Calculated properties

At the HSE level, Ba2SrO3 in No. 62 shows a unit-cell volume of 475.0 Å³ and a number of formula units Z of 4.
At the r²SCAN level, La2Nd2Ir11 in No. 164 shows a unit-cell volume (Z = 1) of 278.2 Å³.
According to r2SCANh, perovskite gadolinium scandate has a cell volume V (Z = 4) of 249.2 Å³.
According to r2SCAN+rVV10, Mg11HgAs8 in No. 80 has a cell volume V of 3797 Å³, a number of formula units Z of 8 and a volume per atom of 23.73 Å³.
According to GGA-PBEsol, RhPd2H5 in I-4m2 has a unit cell volume of 119.0 Å³ and a number of atoms in the cell of 16.
According to SevenNet-l3i5 (machine-learned potential), MnRh in No. 51 (remark: not the ground state) has a unit cell volume (Z = 2) of 52.00 Å³.
At the HSE level, YMnCo4 in No. 216 shows a unit-cell volume of 351.9 Å³ and a number of formula units Z of 4.
According to LDA, Ti5TaAu2 in P-4m2 has a cell volume V of 126.4 Å³, a number of atoms in the cell of 8 and a volume per atom of 15.81 Å³.
According to r2SCAN+rVV10, CaNiSi2 in No. 194 has a unit cell volume of 136.4 Å³, a number of atoms in the cell of 8 and a volume per atom of 17.06 Å³.
According to r²SCAN, RhSbO4 in No. 65 has a cell volume (Z = 2) of 133.6 Å³.
At the GGA-PBE level, ScIr2Ga in No. 139 shows a unit cell volume (16 atoms) of 245.6 Å³ and a volume per atom of 15.35 Å³.
According to r²SCAN, Na5Mn6P6 in No. 35 has a unit cell volume (34 atoms) of 661.0 Å³ and a volume per atom of 19.44 Å³.